Formula  Space group  Method  Remark  Highest-frequency Γ mode without LO–TO splitting [cm⁻¹]
O11 P2 Sr1 Ta2  R3̄m, rhombohedral  r2SCAN  has imaginary modes; without LO-TO splitting  1203
LiAlSnS4  I-4  HISS  without LO-TO splitting  463